Reported measurements

| composition | Sommerfeld coefficient [mJ/(mol K²)], lab-measured |
|---|---|
| USn3 (Pm-3m, AuCu3 type) | 170 |
| CeSi1.8 (magnetically ordered below 9.0 K) | 229.9 |